Ru₉Zn₇Sb₈ in Fm3̄m, no. 225 by r2SCAN meta-GGA → D(E_F) with spin-orbit interaction 0.36 per eV per atom
LaRhPdSnSb in P4/nmm, no. 129 by r2SCAN meta-GGA → D(E_F) with spin-orbit interaction 0.50 per eV per atom